Calculated properties

| Compound | Symmetry | Theory | Remark | Net moment [μB per formula unit] |
|---|---|---|---|---|
| Na5Mg6Zn4Al5S20 | I-4, No. 82 | DFT (r2SCAN) | - | 0.00 |
| ZnSnF6 | Fm-3m, No. 225 | r2SCAN+rVV10 | - | 0.00 |
| Ni9Pt2Pd | P4/mmm, No. 123 | PW91 | - | 7.18 |
| Hf(CN2)2 | C2/c, No. 15 | DFT (r2SCAN) | - | 0.00 |
| Rb2LiMnH6 | P-3m1 | DFT (r2SCAN) | - | 2.0 |
| SrTa2O6 | P4/mmm | DFT (r2SCAN) | - | 0.00 |
| FeAl | Imma, No. 74 | MS-PBEl | other calculations of this phase find no net moment | 2.04 |
| Li4Nb3V3Sb2O16 | Cm, No. 8 | r2SCAN+U | - | 2.00 |
| PrNi5 | P6/mmm, No. 191 | rVV10 | 4f moments left out | 1.47 |
| Rb2CuCrF6 | Fm-3m, No. 225 | r2SCAN+U | - | 0.00 |
| Y2Cl3 | C2/m, No. 12 | r2SCAN+rVV10 | - | 0.00 |
| V2MoSe2Te4 | P3m1, No. 156 | vdW-DF-C09 | another spin order may be lower | 1.77 |